DFT results

BaGeSiS4 in P2_1/m, monoclinic, Al replacing Si (Al_Si), in the growth regime where the defect forms most readily; r²SCAN+rVV10 with HSE06 band edges; defect formation energy at mid-gap: 0.49 eV
Ca4Nb2O9 in P21/c, Sm on Ca's site, site 4e at 0.29 0.5 0.77, in the growth that favours it most; r²SCAN with HSE06 band edges (remark: further charges may be stable); defect formation energy at mid-gap: -1.61 eV
triclinic CaSi2O5, Er replacing Ca (Er_Ca), 2i site at (0.32, 0.96, 0.32), under the growth conditions most favorable for the defect; r²SCAN with HSE06 band edges; defect formation energy at mid-gap: -0.30 eV
Mg4ZrN4 in P-1, S on N's site, site 2i at 0.35 0.34 0.49, in the growth that favours it most; r²SCAN with HSE06 band edges; defect formation energy at mid-gap: 0.04 eV